First-principles data

Formula	Symmetry	Theory	Remark	Result
ZrTiCr₂Fe₂	Cm	r²SCAN	-	energy above hull 147 meV/atom; cohesive energy 4.43 eV/atom; states at Fermi level 0.59 per eV per atom; unenhanced Sommerfeld coefficient 8.34 mJ/(mol K²); density 6.88 g/cm³
epsilon-Ti₂N	P4₂/mnm	r²SCAN	-	vibrational entropy (50 K) 1.2 J/(mol K); vibrational entropy (100 K) 8.4 J/(mol K); vibrational entropy (200 K) 30.9 J/(mol K); vibrational entropy (298 K) 51.6 J/(mol K); vibrational entropy (600 K) 96.6 J/(mol K); vibrational entropy (1000 K) 133.2 J/(mol K)
FeSbAs	P21/c	r²SCAN	-	energy above hull 47 meV/atom; cohesive energy 3.38 eV/atom; states at Fermi level 0.16 per eV per atom; unenhanced Sommerfeld coefficient 1.11 mJ/(mol K²); density 7.59 g/cm³; formation energy with spin-orbit coupling -0.023 eV/atom
Mo₂BC	Cmcm	r²SCAN	-	isochoric heat capacity (50 K) 9.6 J/(mol K); isochoric heat capacity (100 K) 29.6 J/(mol K); isochoric heat capacity (200 K) 56.4 J/(mol K); isochoric heat capacity (298 K) 72.8 J/(mol K); isochoric heat capacity (600 K) 91.2 J/(mol K); isochoric heat capacity (1000 K) 96.4 J/(mol K)
La₃BiSb₂	Immm	r2SCAN+rVV10	-	energy above hull 1 meV/atom; cohesive energy 4.92 eV/atom; states at Fermi level 0.08 per eV per atom; unenhanced Sommerfeld coefficient 1.08 mJ/(mol K²); density 6.81 g/cm³; formation energy with spin-orbit coupling -1.450 eV/atom
Sr₃Ga₃Al₂	Cmcm	r²SCAN	-	energy above hull 16 meV/atom; cohesive energy 3.10 eV/atom; states at Fermi level 0.30 per eV per atom; unenhanced Sommerfeld coefficient 5.68 mJ/(mol K²); density 4.25 g/cm³
NiTi₂O₅	C2/c	r2SCAN+U	-	isochoric heat capacity (50 K) 12.0 J/(mol K); isochoric heat capacity (100 K) 48.8 J/(mol K); isochoric heat capacity (200 K) 113.6 J/(mol K); isochoric heat capacity (298 K) 148.0 J/(mol K); isochoric heat capacity (600 K) 184.0 J/(mol K); isochoric heat capacity (1000 K) 193.6 J/(mol K)
Fr2TaTe3O12	R-3m	r²SCAN	-	energy above hull 0.0 meV/atom; states at Fermi level 0.15 per eV per atom; unenhanced Sommerfeld coefficient 6.5 mJ/(mol K²); density 7.11 g/cm³; formation energy with spin-orbit coupling -1.679 eV/atom
Co₄Si₃	Pnma	PET-OMat, harmonic, at constant volume, on a structure that the potential relaxed and DFT didn't	-	harmonic heat capacity at 298 K by a learned potential 154.0 J/(mol K)
In₃Al₂N₅	I4̄m2	PET-OMAD-S (machine-learned potential)	-	lowest optical phonon at the zone centre (negative if imaginary) 81.69 cm⁻¹; mean linear thermal expansion coefficient at 300 K 2.709 10⁻⁶/K; mean Grüneisen parameter at 300 K 0.560; heat capacity at constant pressure at 300 K 181.7 J/(mol K); entropy at 298.15 K 188.9 J/(mol K)
WFeIr₂	I4/mmm	r²SCAN	-	energy above hull 36 meV/atom; cohesive energy 6.97 eV/atom; states at Fermi level 0.52 per eV per atom; unenhanced Sommerfeld coefficient 4.88 mJ/(mol K²); density 18.43 g/cm³; formation energy with spin-orbit coupling -0.247 eV/atom
CsAlH4	Pnma	r²SCAN	-	vibrational entropy (50 K) 29.4 J/(mol K); vibrational entropy (100 K) 59.4 J/(mol K); vibrational entropy (200 K) 102.0 J/(mol K); vibrational entropy (298 K) 133.2 J/(mol K); vibrational entropy (600 K) 202.8 J/(mol K); vibrational entropy (1000 K) 265.8 J/(mol K)
LaMgPt	P2₁/m	r²SCAN	-	energy above hull 0.0 meV/atom; cohesive energy 4.73 eV/atom; states at Fermi level 0.68 per eV per atom; unenhanced Sommerfeld coefficient 4.77 mJ/(mol K²); density 8.47 g/cm³; formation energy with spin-orbit coupling -0.938 eV/atom
amorphous Si–Al–P–O (16.7 at.% Si, 10.9 at.% Al, 6.5 at.% P and 65.9 at.% O)	-	r2SCAN+rVV10	a learned potential made the glass	vibrational entropy at 300 K 1.73 k_B per atom; zero-point energy 102 meV/atom
Zn₅Te₄S	Imm2	r2SCAN+rVV10	-	isochoric heat capacity (50 K) 94 J/(mol K); isochoric heat capacity (100 K) 174 J/(mol K); isochoric heat capacity (200 K) 225 J/(mol K); isochoric heat capacity (298 K) 238 J/(mol K); isochoric heat capacity (600 K) 246 J/(mol K); isochoric heat capacity (1000 K) 248 J/(mol K)
Ta₃VS₆	P6₃22	r²SCAN	-	energy above hull 0.0 meV/atom; cohesive energy 5.98 eV/atom; states at Fermi level 0.06 per eV per atom; unenhanced Sommerfeld coefficient 1.4 mJ/(mol K²); density 7.40 g/cm³; formation energy with spin-orbit coupling -1.348 eV/atom